Fe6CoGa (P4/mmm) by r²SCAN -> unit-cell volume 95.04 Å³, number of atoms in the cell 8
L12 zirconium trialuminide (Pm3̄m, cubic) by r²SCAN -> volume of the unit cell 68.17 Å³, number of formula units Z 1
TaMnGe (P-62m) by r²SCAN -> cell volume V 134.8 Å³, number of formula units Z 3
NiAl₃ (Pm3̄m, cubic) by GGA-PBE -> conventional cell volume (4 atoms) 56.83 Å³, volume per atom 14.21 Å³
cubic potassium hexachlorotellurate (Fm3̄m, cubic) by r²SCAN -> conventional cell volume 1045 Å³, number of formula units Z 4, volume per atom 29.02 Å³
Al₅InN₆ (P31m, trigonal) by PBEsol+D3 -> unit-cell volume (Z = 1) 133.7 Å³, volume per atom 11.14 Å³
Be₃Co (I4/mmm, tetragonal) by r²SCAN -> unit-cell volume 66.56 Å³, number of atoms in the cell 8, volume per atom 8.320 Å³
SnSi₂Ge₃ (P3m1, trigonal) by r²SCAN -> cell volume V 142.3 Å³, number of formula units Z 1
CuPtTiMg (F4̄3m, cubic) by r²SCAN -> volume of the unit cell (16 atoms) 240.1 Å³, volume per atom 15.01 Å³
L12 GaPt₃ by MACE-MPA-0 (machine-learned potential) -> cell volume (4 atoms) 61.30 Å³
ThNCl (P4/nmm) by rev-vdW-DF2 -> cell volume V (6 atoms) 115.4 Å³
BaGeB₂O₆ (R3̄, rhombohedral) by r²SCAN -> cell volume (hexagonal axes) 352.2 Å³, number of formula units Z 3
Al₂InPd₂ (C2/m, monoclinic) by r²SCAN -> unit cell volume (Z = 2) 174.3 Å³
BiNaSeTe (R3m, rhombohedral) by PET-MAD-S 1.6 (machine-learned potential) -> unit-cell volume (hexagonal axes) 360.4 Å³, number of formula units Z 3, volume per atom 30.03 Å³
α-tungsten trioxide (P4/nmm, tetragonal) by LDA -> unit cell volume 108.9 Å³, number of formula units Z 2
MnLuLi₂Se₄ (P2/m, monoclinic) by r²SCAN -> volume of the unit cell (Z = 1) 164.5 Å³
D022 titanium trialuminide by GGA-PBEsol -> cell volume (Z = 2) 124.6 Å³
BiLu₂O₃F₃ (Imm2, orthorhombic) by HSE -> unit cell volume (18 atoms) 245.0 Å³
MnZnF4 (Pnc2) by GGA-PBEsol (remark: not the ground state) -> unit cell volume (Z = 2) 144.7 Å³, volume per atom 12.06 Å³
PtZnAs₂ (R3m, rhombohedral) by MACE-MPA-0 (machine-learned potential) -> unit-cell volume (hexagonal axes, Z = 3) 277.9 Å³, volume per atom 23.16 Å³
Sc₁₆PoTe₈S₁₅ (Cmm2, orthorhombic) by HSEsol -> volume of the unit cell 1970 Å³, number of formula units Z 2
Al4Co (Cmmm) by PET-OMat-S (machine-learned potential) -> cell volume 150.1 Å³, number of formula units Z 2, volume per atom 15.01 Å³
Pd₆Sc₃In₂Y (Immm, orthorhombic) by r2SCAN+D3(BJ)-ATM -> volume of the unit cell (Z = 2) 431.3 Å³
CrSr₂BaF₈ (P1̄, triclinic) by MACE-MPA-0 (machine-learned potential) -> cell volume 211.0 Å³, number of atoms in the cell 12, volume per atom 17.58 Å³